formula  space group  case  functional  remark  result
MnAu2  Immm  -  r²SCAN  -  softest optical mode frequency at q = 0 (negative if unstable) 100.5 cm^-1
BAsSe4  I-4  -  r2SCAN+rVV10  -  volume 23.8 Å^3/atom
AlGaPt<sub>2</sub>Ca  I-4m2, #119  -  r²SCAN  -  density of states at the Fermi level 0.40 per eV per atom
NpBa<sub>3</sub>O<sub>6</sub>  C2/m, #12  -  r2SCAN+U  -  oxygen 2p occupation number per atom 4.9; mean energy of the filled oxygen 2p states measured from the valence band edge -1.67 eV
Fm-3m TaC(100) on Imma BaAg2(011)  -  -  r2SCAN+rVV10  -  ideal work of separation 1.17 J/m^2; shortest nearest-neighbour distance across the interface 2.26 angstrom; contact potential difference V<sub>CPD</sub> 1.32 eV
HgPbAg<sub>2</sub>Br<sub>6</sub>  R3, #146  -  r2SCAN+rVV10  -  ΔH<sub>f</sub> -0.61 eV atom⁻¹
IrCoFe<sub>6</sub>  P4/mmm, #123  -  r2SCAN + SOC  -  magnetocrystalline anisotropy constant -3.02 MJ/m³; magnetic anisotropy energy (MAE) -0.26 meV per magnetic atom; spin contribution to the magnetization 2.32 T
BaK<sub>2</sub>SiTe<sub>4</sub>  P-42<sub>1</sub>c, #114  -  r²SCAN  -  computed bandgap energy 1.57 eV
C<sub>18</sub>H<sub>14</sub>MnN<sub>8</sub>O<sub>4</sub>  P-1, #2  -  HSE  -  computed bandgap energy 3.64 eV
Zr<sub>6</sub>CN<sub>5</sub>  C2/m, #12  -  r²SCAN  -  ⟨V<sub>Bader</sub>⟩(Zr) 11.5 Å3; ⟨V<sub>Bader</sub>⟩(C) 13.8 Å3; ⟨V<sub>Bader</sub>⟩(N) 12.8 Å3
BaNaBO<sub>3</sub>  C2/m, #12  -  r2SCAN shifted to the HSE06 gap  -  refractive index extrapolated to infinite wavelength 1.71; optical dielectric constant 2.92; index of refraction at 589 nm 1.73; long-wavelength birefringence 0.037; double refraction for 589 nm light 0.039; reciprocal dispersive power 57
ScSrSi<sub>4</sub>N<sub>7</sub>  P6<sub>3</sub>mc, #186  -  r²SCAN  -  density of states effective mass for electrons 1.2 mₑ; effective density of states at the conduction band edge at 300 K 3.4e+19 cm^-3; energy separation between the two lowest conduction bands 0.04 eV; hole effective mass m<sub>h</sub>* 1.9 mₑ; valence-band density-of-states effective mass 5.6 mₑ; effective density of states at the valence band edge at 300 K 3.3e+20 cm^-3
AgAl<sub>2</sub>BaGe  I4mm, #107  -  vdW-DF-C09  -  near-Fermi-level density of states (DOS, window half-width ≈ 0.2 eV) 0.263 states/eV per atom
Ti<sub>2</sub>Zr<sub>2</sub>N<sub>3</sub>  C2/m, #12  -  r²SCAN  -  Ti quadrupolar coupling magnitude 21.6 MHz; frequency of the uppermost Ti NQR line 4.53 MHz
Y4ScAl2  R-3m  -  r²SCAN  -  Al quadrupolar coupling magnitude 0.196 MHz; frequency of the uppermost Al NQR line 0.059 MHz
SrAgBi2  P4/nmm  -  r2SCAN+rVV10  -  computed band gap including spin-orbit coupling 0.00 eV
MgZnO2  R-3m  -  MACE-MPA-0+D3(BJ) (machine-learned potential)  -  volume 9.6 Å^3/atom
ZnPtRhFe  F-43m, #216  -  r²SCAN  -  ⟨V<sub>Bader</sub>⟩(Fe) 9.9 Å3; ⟨V<sub>Bader</sub>⟩(Rh) 16.0 Å3; ⟨V<sub>Bader</sub>⟩(Pt) 18.7 Å3; ⟨V<sub>Bader</sub>⟩(Zn) 10.2 Å3
CoMnW  Imma, #74  -  r²SCAN  -  ρλ along the worst axis 14.1 ×10⁻¹⁶ Ω m²
GdCa<sub>6</sub>NaF<sub>16</sub>  P-6m2, #187  gap: HSE06, wavelength: 589, thickness: 500  r2SCAN with independent particles and HSE06's gap  -  polarization-dependent absorption edge shift 0.05 eV; linear absorption coefficient at a wavelength of 589 nm 0.00 per μm; theoretical maximum solar cell efficiency for a film 500 nm thick 0.0 %; IPA optical dielectric constant 2.25; reciprocal dispersive power 109.6
(111) GdLa<sub>7</sub>O<sub>12</sub> surface  I2<sub>1</sub>2<sub>1</sub>2<sub>1</sub>, #24  O-terminated, with 2 O beneath, from the bulk band edges  r²SCAN  -  surface EA 1.38 eV
TaAgTeO<sub>6</sub>  P-31c, #163  -  r²SCAN  -  hull distance 36 meV per atom; cohesive energy E<sub>c</sub> 4.99 eV atom⁻¹; mass per unit volume 6.88 g/cc; formation energy per atom including spin-orbit coupling -1.627 eV atom⁻¹
Fe<sub>2</sub>TlS<sub>2</sub>  Cmcm, #63  -  r2SCAN shifted to the HSE06 gap  -  refractive index along the a axis at 589 nm 4.17; refractive index for 589 nm light polarised parallel to the b-axis 3.86; refractive index for 589 nm light polarised parallel to the c-axis 3.19
Zr<sub>2</sub>ScTe<sub>4</sub>  C2/m, #12  -  r2SCAN+rVV10  -  volume 27.5 Å^3/atom
Nb<sub>2</sub>BaO<sub>4</sub>  Pbcm, #57  -  r²SCAN  -  frequency of the most intense IR-active phonon 621 cm^-1; intensity of the strongest IR band 729 km/mol; total infrared absorption intensity 2989 km/mol; wavenumber of the highest-lying longitudinal polar phonon 680 cm^-1
monoclinic Nb<sub>2</sub>O<sub>5</sub>(100)/hexagonal WN(0001)  -  -  r2SCAN+rVV10  it rests on a soft mode; an idealized interface; this method failed its lab check  inverse interface capacitance (electronic and ionic response) 0.1 m²/F; additional equivalent oxide thickness (EOT) including ionic relaxation 0.0 angstrom
CaPd4SnP2  P4/mmm  -  r²SCAN  -  unscreened Drude plasma frequency ħω_p 4.78 eV; lowest principal unscreened plasma frequency 3.96 eV; lowest plasmon energy ħω_pl 13.26 eV; localised surface plasmon Q factor (−ε<sub>1</sub>/ε<sub>2</sub>) for 633 nm light 0.55; solar absorptance of an opaque sample 43 %; T<sub>vis</sub> of a 10 nm film 44 %
Ta<sub>2</sub>Ba<sub>4</sub>O<sub>9</sub>  P6<sub>3</sub>/m, #176  -  HSE  -  lattice thermal conductivity along the a axis at 300 K from the Boltzmann transport equation with HSE06 1.06 W m⁻¹ K⁻¹; BTE-calculated LTC along the b axis at 300 K using HSE06 1.06 W m⁻¹ K⁻¹; lattice thermal conductivity along the c axis at 300 K (BTE, HSE06) 0.76 W m⁻¹ K⁻¹; cutoff MFP giving half of the total lattice thermal conductivity at 300 K by the BTE with the HSE06 hybrid functional 7.1 nm; direction-averaged LTC in the isotopically pure limit at 300 K (phonon BTE at the HSE06 level) 0.96 W m⁻¹ K⁻¹; HSE06-BTE ratio of four-phonon to total scattering for heat-conducting modes at T = 300 K 16.5 %
IrV<sub>3</sub>Ta<sub>2</sub>  P6<sub>3</sub>/mmc, #194  -  r²SCAN  -  ΔH<sub>f</sub> -0.43 eV atom⁻¹
CO  Pnma, #62  -  CCSD(T) on pairs of molecules (with Hartree-Fock, MP2 and D4 for the rest)  -  lattice energy from coupled cluster with singles, doubles and perturbative triples 8.6 kJ mol⁻¹
C<sub>10</sub>H<sub>10</sub>Cl<sub>2</sub>N<sub>2</sub>  P-1, #2  -  r2SCAN+rVV10  -  ⟨V<sub>Bader</sub>⟩(C) 9.2 Å3; ⟨V<sub>Bader</sub>⟩(H) 6.8 Å3; ⟨V<sub>Bader</sub>⟩(N) 13.9 Å3; ⟨V<sub>Bader</sub>⟩(Cl) 29.7 Å3
RhZrAs  F-43m, #216  -  LDA  -  volume 18.0 Å^3/atom